compound; symmetry; theory; reflectance (450 nm) [%]; reflectance (550 nm) [%]; reflectance (633 nm) [%]; reflectance (650 nm) [%]
ScZrB24; R-3m; DFT-r2SCAN; 36; 28; 18; 15
Ca8P5Se; I-4; DFT-r2SCAN; 35; 24; 20; 20
Sc6AlSn2; P-62m; DFT-r2SCAN; 45; 47; 55; 57
MgRh3B2; P6/mmm; DFT-r2SCAN; 43; 53; 55; 55
Sr2IrC; Immm; r2SCAN+rVV10; 37; 39; 46; 48
La2Pd6Cu; C2/m; DFT-r2SCAN; 48; 50; 51; 51
Cu3Ag; I4/mmm; DFT-r2SCAN; 56; 67; 75; 79
Y6AuTe5; C2/m; r2SCAN+rVV10; 24; 27; 34; 35
La2CuAuAl6; P4mm; DFT-r2SCAN; 55; 57; 59; 60
Mn2TeSe2; Immm; DFT-r2SCAN; 36; 44; 39; 39
TbCd3; P63/mmc; DFT-r2SCAN; 55; 60; 63; 64
La2Pd3AgGa4; P-4m2; DFT-r2SCAN; 50; 59; 65; 65